{"compound": "monoclinic FeCaSi2O6", "space_group": "C2/c, #15", "method": "derived from the RPA on the spins' coupling (on r²SCAN+U's orbitals)", "remark": "too small to rank the orders", "RPA stabilization energy of the lowest antiferro- or ferrimagnetic order over FM [meV per magnetic atom]": 0.2}
{"compound": "Ba2Cu2VF12", "space_group": "P-1", "method": "derived from the RPA on the spins' coupling (on r²SCAN+U's orbitals)", "remark": "too small to rank the orders", "RPA stabilization energy of the lowest antiferro- or ferrimagnetic order over FM [meV per magnetic atom]": 4}